First-principles data

| formula | symmetry | case | functional | remark | result |
|---|---|---|---|---|---|
| tetragonal TiTaS | No. 129 | - | rVV10 | - | DOS within ~0.4 eV of E_F 0.583 states/eV per atom; maximum zone-centre phonon frequency ω_max of the modelled cell 342.1 1/cm |
| tetragonal Y2MnO4(AsO4) | No. 119 | - | r²SCAN+U | - | minimum arsenic–oxygen bond distance d_min 1.69 Å; minimum manganese–oxygen bond distance d_min 1.69 Å; minimum yttrium–oxygen bond distance d_min 2.31 Å |
| ZrTiPdCu | P4mm | - | DFT-r2SCAN | - | partial DOS of Zr 4d states at E_F per eV and Zr atom 0.56; partial DOS of Ti 3d states at E_F per eV and Ti atom 0.81; partial DOS of Pd 4d states at E_F per eV and Pd atom 0.11; partial DOS of Cu 3d states at E_F per eV and Cu atom 0.045 |
| TiPd12In3 | P4/mmm | - | DFT-r2SCAN | - | volume per atom 15.7 A^3/atom |
| orthorhombic IrWO5 | No. 62 | - | r²SCAN+rVV10 | the magnetic order is undecided | maximum on-site magnetic moment 0.12 μB; μ_0M_s 0.03 T; magnitude of the spin polarisation of the Fermi-level density of states 65 % |
| orthorhombic Pd13Au3 | No. 38 | - | DFT-r2SCAN | - | closest Pd–Pd contact distance 2.76 Å; minimum palladium–gold bond distance d_min 2.77 Å |
| orthorhombic Mn2Ir | No. 63 | - | DFT-r2SCAN | - | closest Mn–Mn contact distance 2.63 Å; minimum manganese–iridium bond distance d_min 2.65 Å |
| Na3Tm2InSe6 | C2/m | Sn on In's site, in the growth that favours it most | r²SCAN+rVV10 with HSE06 band edges | - | ΔH_f (E_F = E_VBM + E_g/2) 0.11 eV |